{"compound": "hexagonal Mn₃C₂N", "space_group": "P6̄m2, No. 187", "method": "r²SCAN", "magnetisation with spins free to turn [T]": 0.00, "lead of the lowest order, collinear or not, over parallel spins [meV per magnetic atom]": 122}